compound  symmetry  case  theory  result
Sc2GaAs  Cmcm  -  DFT-r2SCAN  modulus of rigidity 53.2 GPa; Young's modulus (Y) 132 GPa; negative ratio of transverse to axial strain 0.24; density ρ 4.78 g/cm3; bulk modulus 84.1 GPa; universal anisotropy 0.41
Ge7Si  Cm  +6.75% shear strain between [100] and [010]  DFT-PBEsol  lowest optical phonon frequency at Γ (imaginary shown as negative) 57.81 cm^-1